DFT results

At the r²SCAN+U level, V$_{3}$TiO$_{8}$ [P1] shows a formation energy from the elements of -2.65 eV atom⁻¹.

According to r2SCAN, Y2MoO6 [C2/c] has a formation energy from the elements of -3.21 eV atom⁻¹.